Computed values

| Formula | Symmetry | Theory | Result |
|---|---|---|---|
| C2 Os1 U2 | I4/mmm, #139 | DFT (r2SCAN) | elastic constant C11 235 GPa; elastic constant C12 179 GPa; elastic constant C13 124 GPa; elastic constant C33 424 GPa; elastic constant C44 46.0 GPa; elastic constant C66 96.9 GPa |
| Mn1 Pt4 | C2/m, #12 | DFT (r2SCAN) | elastic constant C11 341 GPa; elastic constant C12 198 GPa; elastic constant C13 152 GPa; elastic constant C22 313 GPa; elastic constant C23 187 GPa; elastic constant C33 370 GPa |
| Cu1 Zn13 | C2/m, #12 | DFT (r2SCAN) | elastic constant C46 3.1 GPa |
| La1 Mo1 O4 | C2/c, #15 | r2SCAN+U | elastic constant C46 2.6 GPa |
| Nb1 O7 Si2 Sr1 | C2, #5 | DFT (r2SCAN) | elastic constant C11 303 GPa; elastic constant C12 93.5 GPa; elastic constant C13 105 GPa; elastic constant C22 180 GPa; elastic constant C23 127 GPa; elastic constant C33 202 GPa |
| Pd3 Pt2 Zn1 | Cmmm, #65 | DFT (r2SCAN) | elastic constant C44 68.3 GPa; elastic constant C55 86.4 GPa; elastic constant C66 93.2 GPa |
| SrAs2S4 | P1 | r2SCAN+rVV10 | elastic constant C45 0.5 GPa; elastic constant C46 -0.8 GPa; elastic constant C56 -0.1 GPa |
| MnSc2VO6 | P1 | r2SCAN+U | elastic constant C24 -10.0 GPa; elastic constant C25 -3.2 GPa; elastic constant C26 1.2 GPa; elastic constant C34 0.1 GPa; elastic constant C35 -6.9 GPa; elastic constant C36 3.2 GPa |
| Zr2Ir2Al | Immm | DFT (r2SCAN) | elastic constant C11 261 GPa; elastic constant C12 124 GPa; elastic constant C13 171 GPa; elastic constant C22 380 GPa; elastic constant C23 96.2 GPa; elastic constant C33 251 GPa |
| As6 H4 Mg7 O24 | P-1, #2 | DFT (r2SCAN) | elastic constant C24 -0.1 GPa; elastic constant C25 1.0 GPa; elastic constant C26 2.5 GPa; elastic constant C34 -2.0 GPa; elastic constant C35 -8.8 GPa; elastic constant C36 -0.7 GPa |
| Gd1 O6 Ru1 Sr2 | C2/m, #12 | DFT (r2SCAN) | elastic constant C44 56.6 GPa; elastic constant C55 84.8 GPa; elastic constant C66 34.1 GPa; elastic constant C15 13.6 GPa; elastic constant C25 -25.1 GPa; elastic constant C35 -17.5 GPa |
| ordered Mg0.4Cd0.6Se | I-4m2, #119 | r2SCAN+rVV10 and r2SCAN | elastic constant C11 78.7 GPa; elastic constant C12 33.1 GPa; elastic constant C13 46.9 GPa; elastic constant C33 62.6 GPa; elastic constant C44 22.7 GPa; elastic constant C66 8.8 GPa |
| Cr1 Fe8 | I4/mmm, #139 | DFT (r2SCAN) | elastic constant C11 241 GPa; elastic constant C12 124 GPa; elastic constant C13 126 GPa; elastic constant C33 231 GPa; elastic constant C44 108 GPa; elastic constant C66 114 GPa |
| In1 La1 Pd1 Pt1 | P-3m1, #164 | DFT (r2SCAN) | elastic constant C11 157 GPa; elastic constant C12 90.7 GPa; elastic constant C13 65.1 GPa; elastic constant C33 119 GPa; elastic constant C44 32.0 GPa; elastic constant C14 2.3 GPa |
| Mn1 Pd12 V3 | P4/mmm, #123 | DFT (r2SCAN) | elastic constant C11 237 GPa; elastic constant C12 151 GPa; elastic constant C13 144 GPa; elastic constant C33 232 GPa; elastic constant C44 101 GPa; elastic constant C66 107 GPa |
| PrSiP3 | Pna21 | DFT (r2SCAN) | elastic constant C44 37.3 GPa; elastic constant C55 39.3 GPa; elastic constant C66 36.2 GPa |
| La3Pd3Ge | Imm2 | DFT (r2SCAN) | elastic constant C11 104 GPa; elastic constant C12 54.9 GPa; elastic constant C13 57.0 GPa; elastic constant C22 105 GPa; elastic constant C23 67.9 GPa; elastic constant C33 85.3 GPa |
| C12H9I2N3Pb | Cc, #9 | r2SCAN+rVV10 | elastic constant C11 16.0 GPa; elastic constant C12 6.1 GPa; elastic constant C13 7.4 GPa; elastic constant C22 29.7 GPa; elastic constant C23 14.7 GPa; elastic constant C33 19.7 GPa |
| Ge7Si9 | Pm | DFT (r2SCAN) | elastic constant C44 48.3 GPa; elastic constant C55 76.6 GPa; elastic constant C66 76.5 GPa; elastic constant C15 0.0 GPa; elastic constant C25 0.0 GPa; elastic constant C35 0.0 GPa |
| Cu1 Nb1 O3 | P2_1/c, #14 | DFT (r2SCAN) | elastic constant C46 8.4 GPa |
| SrMn4O8 | C2/m | r2SCAN+U | elastic constant C44 18.8 GPa; elastic constant C55 21.8 GPa; elastic constant C66 75.9 GPa; elastic constant C15 -7.8 GPa; elastic constant C25 5.4 GPa; elastic constant C35 7.0 GPa |
| Ru4 Si3 Zn1 | P4/mmm, #123 | DFT (r2SCAN) | elastic constant C11 425 GPa; elastic constant C12 209 GPa; elastic constant C13 166 GPa; elastic constant C33 443 GPa; elastic constant C44 105 GPa; elastic constant C66 150 GPa |
| Tm2S3 (thulium(III) sulfide) | Pnma, #62 | DFT (r2SCAN) | elastic constant C11 167 GPa; elastic constant C12 52.3 GPa; elastic constant C13 69.5 GPa; elastic constant C22 178 GPa; elastic constant C23 53.2 GPa; elastic constant C33 118 GPa |
| BaPd2BiAs | P21/m | DFT (r2SCAN) | elastic constant C11 107 GPa; elastic constant C13 56.4 GPa; elastic constant C23 50.7 GPa; elastic constant C33 104 GPa |